Simulation summary

- strontium metaplumbate (#140): GGA-PBE cell volume 307.9 Å³, number of atoms in the cell 20
- CdK3B5O10 (#14): HSE06 hybrid DFT (remark: it relaxed far from the starting structure) unit cell volume (76 atoms) 1107 Å³
- SrH2S2 (#164): PET-OMat-S+D3(BJ) (machine-learned potential) unit cell volume (Z = 1) 105.3 Å³
- In2NiY (#63): GGA-PBEsol unit cell volume (16 atoms) 320.7 Å³, volume per atom 20.04 Å³